ordered Hg0.5Zn0.5Se in R3m, No. 160 by GGA-PBE → formation energy -0.45 eV per atom
ScLiS2 in R-3m, No. 166, under 2 GPa pressure by optB88-vdW → effective mass of electrons 0.55 m_e